First-principles data

Within vdW-DF-C09, cubic perovskite BaNbO₃ (space group Pm3̄m) is found to have a formation energy from the elements of -3.33 eV/atom.
MgZr2Au6 (space group C2/m) was studied in r²SCAN, where its resistivity–mean free path product along the worst axis equals 26.1 ×10⁻¹⁶ Ω m².
Sc₂ZrAl₆ (space group P6/mmm) was studied in GGA-PBEsol, where its formation energy from the elements equals -0.48 eV/atom.
Within optB86b-vdW, BaMoF₆ (space group R3̄m) is found to have a computed bandgap of 0.00 eV.
Within GGA-PBEsol, AuAlSn (space group Pmmn) (2 + 2 superlattice) is found to have a computed bandgap of 0.00 eV.
Within r²SCAN, LaPdPb (space group P6̄2m) is found to have a g(E_F) of 0.31 per eV per atom.
La₂Co₂SiGeP₂ (space group P2₁/m) (spins alternating (010) planes) was studied in HSE, where its magnetic moment per atom equals 0.00 Bohr magnetons per atom.
Within r²SCAN, Pd₁₂AgAl₃ (space group P4/mmm) is found to have an average interband dielectric loss factor ε″ over the 800–2500 nm band of 51.
Within r2SCAN+rVV10, Ag3VSe2S2 (space group Cmm2) is found to have an Ag 4d orbital occupancy per atom of 9.7, a DOS-weighted average of E − E_VBM over occupied Ag 4d states of -4.18 eV, a V 3d orbital occupancy per atom of 3.8, a DOS-weighted average of E − E_VBM over occupied V 3d states of -2.94 eV, a Se 4p orbital occupancy per atom of 4.6 and a DOS-weighted average of E − E_VBM over occupied Se 4p states of -3.05 eV.
Within r2SCAN+rVV10, NaSH·H₂O (space group C2/m) is found to have an E_hull of 9 meV/atom, a cohesive energy of the solid of 3.28 eV/atom and a density ρ of 1.42 g/cm3.
In2F3 (space group C2/m) was studied in G0W0+BSE, where its E_b (lowest direct exciton) equals 0.497 eV, its lowest bright exciton energy equals 3.062 eV, its R at 589 nm equals 14.60 % and its real part of the complex refractive index at 589 nm equals 2.237.
TaNb₂W₂Mo (space group Cmmm) was studied in MACE-MPA-0 (machine-learned potential), where its lowest optical phonon frequency at Γ (imaginary shown as negative) equals 57.74 cm-1.